DFT results

Compound & Symmetry & Functional & Theoretical minimum vertical gap between the valence and conduction bands [eV] \\
\hline
F₆HfMg & R3̄ & HSE06 & 10.33 \\